DFT results

According to PBEsol, ferroelectric LiNbO₃ (space group R3c) has a unit cell volume (hexagonal axes, Z = 6) of 315.2 Å³.

At the r2SCAN level, EuTcH₈ (space group P4/nnc) shows a unit cell volume (20 atoms) of 172.8 Å³.

At the PET-OMat-S (machine-learned potential) level, CoNi₂RhAl₄ (space group Pmmm) shows a unit cell volume of 98.87 Å³ and a number of formula units Z of 1.

At the PBEsol level, La₂Fe₁₇ (space group R3̄m) shows a unit cell volume (hexagonal axes, 57 atoms) of 736.1 Å³.